When Fm3̄m platinum (111)/P6₃mc cadmium selenide (101̄0) is calculated with r²SCAN+rVV10 (remark: this method failed a lab check: work of separation), the interface separation energy is 1.58 J/m^2.
We ran r²SCAN+rVV10 on Fm3̄m aluminum (100)/Pnma calcium zirconate (010) (remark: this method failed a lab check: work of separation) and found that its interface separation energy is 1.38 J/m^2.
When Fm3̄m vanadium nitride (100)/Fm3̄m germanium telluride (100) is calculated with r²SCAN+rVV10 (remark: this method failed a lab check: work of separation), the interface separation energy is 0.98 J/m^2.
When P3̄m1 hafnium disulfide (0001)/P6₃/mmc SrCuAs (0001) is calculated with r²SCAN+rVV10, the interface separation energy is 0.98 J/m^2, the shortest distance across the interface is 2.79 angstrom and the interfacial dipole is 3.06 eV.